DFT results

Task: estimate the r2SCAN meta-GGA result for MnAl10 (#227).
Answer: net magnetic moment μ 0.18 μB/atom